First-principles data

[GGA-PBEsol] Zr2NbCo2 in Immm, +1.2% biaxial strain in the (001) plane: min. optical phonon freq. at Γ (imag. as negative) = 122.3 cm^-1
[r²SCAN] In2PAs in Pmc21: calculated band-gap energy = 0.58 eV
[r2SCAN+rVV10] HfP2S8 in P-4n2: formation energy from the elements = -0.65 eV/atom
[r2SCAN + spin-orbit coupling] Ba5PdSe4 in I4/mmm: valence-band spin-splitting energy = 0.00 meV, coefficient α of the SOC-induced valence-band spin splitting = 0.00 eV Å, conduction-band spin splitting Δc = 0.00 meV, k-linear conduction-band spin-splitting coefficient = 0.00 eV Å
[r²SCAN] Ca2Ni3RhSi4 in P-4m2: mean Bader atomic volume of calcium = 12.2 Å^3, mean Bader atomic volume of nickel = 15.3 Å^3, mean Bader atomic volume of rhodium = 20.2 Å^3, mean Bader atomic volume of silicon = 15.4 Å^3
[r2SCAN+U] Fe(TeO3)F(011) surface in P21/c, outermost layer F, subsurface F and TeO: direction-averaged surface stress (tensile positive) = 0.1 N/m
[a learned potential] amorphous Si0.71Al0.22Ti0.07OxNy (N/(N+O) = 0.14): mass density ρm = 2.492 g/cm³, atomic number density ρ0 = 72.836 atoms/nm³, coordination number averaged over all cations = 4.081
[r2SCAN+U] Ba3Mn2O8 in R-3m, at 300 K: lattice contribution to the thermal conductivity = 0.99 W m⁻¹ K⁻¹, lattice contribution to thermal conductivity in the isotopically pure limit = 0.99 W m⁻¹ K⁻¹, phonon thermal conductivity for a grain size of 100 nm = 0.91 W m⁻¹ K⁻¹, phonon thermal diffusivity Dph = 0.47 mm²/s, constant-volume heat capacity = 2.12 MJ/(m³ K), heat-capacity-weighted anharmonic phonon linewidth as a percentage of frequency = 7.2
[r²SCAN] WFe2P12 in Pbcn: Vzz at the W nucleus = -11.3 ×10²¹ V/m², (Vxx − Vyy)/Vzz at the W site = 0.79, Vzz at the Fe nucleus = 2.89 ×10²¹ V/m², (Vxx − Vyy)/Vzz at the Fe site = 0.13
[r2SCAN+U shifted to the HSE06 gap] Li4CoPtO6 in C2: calculated absorption onset relative to the band gap = 0.20 eV, direct optical absorption onset E_onset at 10 μm⁻¹ = 2.58 eV, direct optical absorption coefficient α at λ = 589 nm = 0.00 per μm, maximum theoretical PV efficiency for a 0.5-micrometer-thick absorber (direct absorption only) = 12.7 %
[r2SCAN+D3(BJ)] TiSn2S2Se4 in C2/m, 2D sheet, 1 layer: cleavage energy = 0.32 J/m2
[r²SCAN] Pd3Pb2As in Cmc21: real part of the relative permittivity at 633 nm = -6.8, ε″(633 nm) = 20